First-principles data

SrAl2HfO6 in R32, P = 1.5 GPa by RPBE -> theoretical band gap 3.67 eV